crystal; symmetry; method; result
Mg₃La₃Pt₂Zn; P-62m, #189; DFT-PBEsol; "unit cell volume 207.7 Å³; number of atoms in the cell 9"
Ag₂SnS₂Te; Cmc2₁, #36; DFT-r2SCAN; "unit cell volume 654.7 Å³; number of atoms in the cell 24"
RbK3Cr2F12; P-4m2; PBE+U; unit cell volume (18 atoms) 306.4 Å³
Ra₂BiNbO₆; Cm, #8; DFT-HSE06; "unit cell volume 668.0 Å³; number of atoms in the cell 40"
CeNiGa; P-62m; DFT-PBEsol; "unit cell volume (9 atoms) 157.0 Å³; volume per atom 17.45 Å³"
Mo₂RhNi; P4/mmm, #123; r²SCAN+rVV10; unit cell volume (Z = 1) 54.50 Å³
MnFeNi₆; P4/mmm, #123; DFT-PBE; unit cell volume (Z = 1) 91.31 Å³
UO2; Fm-3m; DFT-PBE; "unit cell volume (12 atoms) 159.1 Å³; volume per atom 13.26 Å³"
MoCr₅AlGa; Pmm2, #25; DFT-r2SCAN; "unit cell volume (8 atoms) 99.20 Å³; volume per atom 12.40 Å³"
NiAl5; C2/m; r²SCAN+rVV10; "unit cell volume 173.4 Å³; number of formula units Z 2"
zinc telluride; R3m, #160; PET-OMat-S (machine-learned potential); unit cell volume (hexagonal axes, Z = 3) 177.2 Å³
A15 Nb₃Au; -; AM05; "unit cell volume 138.1 Å³; number of atoms in the cell 8"
AgSn₃SbTe₅; R3m, #160; r²SCAN+rVV10; "unit cell volume (hexagonal axes) 909.0 Å³; number of atoms in the cell 30"
Sc2CS; R-3m; DFT-r2SCAN; "unit cell volume (hexagonal axes) 183.0 Å³; number of atoms in the cell 12"
MgCu₂GeS₃Se; Cm, #8; DFT-r2SCAN; "unit cell volume 320.0 Å³; number of atoms in the cell 16; volume per atom 20.00 Å³"
tantalum hemicarbide; P6₃mc, #186; DFT-PBEsol; unit cell volume (Z = 2) 82.02 Å³
C40 TaSi2; P6422; vdW-DF3-opt2; "unit cell volume 130.9 Å³; number of atoms in the cell 9"
V₆AlGe; Pm-3, #200; DFT-r2SCAN; "unit cell volume 107.8 Å³; number of formula units Z 1"
LaLuTa2O8; C2; DFT-r2SCAN; "unit cell volume (Z = 2) 307.4 Å³; volume per atom 12.81 Å³"
Ti₃Rh₆SnGe₂; Immm, #71; PET-OMAD-S (machine-learned potential); "unit cell volume 343.5 Å³; number of atoms in the cell 24"
SiAsS; P-1, #2; r²SCAN+rVV10; unit cell volume (Z = 2) 139.4 Å³
KCu₂BiCl₆; R-3, #148; DFT-r2SCAN; "unit cell volume (hexagonal axes) 867.2 Å³; number of formula units Z 3"
TaSbMo₂O₁₁; R3m, #160; PBE+D3(BJ); unit cell volume (hexagonal axes, 45 atoms) 696.8 Å³
Cs₂RbSrBr₅; P2₁, #4; DFT-r2SCAN; "unit cell volume 716.9 Å³; number of formula units Z 2"
KNa₂Au₃P₂; R-3m, #166; revPBE0; unit cell volume (hexagonal axes, Z = 3) 587.2 Å³
Cu₂AlSb; Pmn2₁, #31; DFT-PBE; "unit cell volume 135.9 Å³; number of formula units Z 2"
CaIn₄Pb₄; I4/mmm, #139; DFT-r2SCAN; "unit cell volume 522.4 Å³; number of formula units Z 2; volume per atom 29.02 Å³"
perovskite potassium magnesium fluoride; Pm-3m, #221; DFT-HSE06; "unit cell volume 64.30 Å³; number of atoms in the cell 5"
MgRh3B; Amm2; DFT-HSE06; unit cell volume (10 atoms) 130.4 Å³
P₄SiSe₈; F-43m, #216; DFT-PBEsol; unit cell volume (Z = 4) 1181 Å³
Sr₂TiPbO₆; P4/mmm, #123; DFT (LDA); "unit cell volume 131.6 Å³; number of atoms in the cell 10"
Sr4Mg3Rh2; C2/m; DFT-r2SCAN; "unit cell volume 549.5 Å³; number of atoms in the cell 18; volume per atom 30.53 Å³"